## Zr4S5Se3 in Cm, #8
r2SCAN+D3(BJ)-ATM results
formation energy: -1.57 eV/atom

## Mn3Co2Ge5 in P6/mmm, #191
r2SCAN meta-GGA results
formation energy: -0.07 eV/atom